First-principles data

When the Ba-Pt-Au compound Ba₆PtAu₅ in #65 is calculated with r2SCAN, the calculated SOC-corrected band gap is 0.00 eV.
We ran HSE06 on the cesium potassium tin antimonide Cs₂KSnSb₂ in #72 and found that its calculated SOC-corrected band gap is 0.00 eV.
When GeS₃Te₃Y₈ in #166 is calculated with HSE06, the calculated SOC-corrected band gap is 0.00 eV.
We ran r2SCAN on Hf4TlInC2 in P-6m2 and found that its calculated SOC-corrected band gap is 0.00 eV.
We ran HSE06 on a substitutionally disordered alloy of GaP₁₋ₓAsₓ (x = 0.636) in #216 and found that its calculated SOC-corrected band gap is 1.76 eV and its calculated E_g bowing factor is 0.15 eV.
We ran r2SCAN on the hafnium rhenium silicide Hf₉Re₄Si in #194 and found that its calculated SOC-corrected band gap is 0.00 eV.
We ran r2SCAN on the zirconium gold oxide Zr₂AuO in #63 and found that its calculated SOC-corrected band gap is 0.00 eV.
We ran r2SCAN on the Nb-Mo-Sn compound Nb₂MoSn in #131 and found that its calculated SOC-corrected band gap is 0.00 eV.